Compound; Symmetry; Theory; Relative permittivity ε_r (electronic contribution, averaged over directions); n_∞ (orientational average)
BaSrAl4O8; P1, No. 1; PBEsol; 3.020; 1.738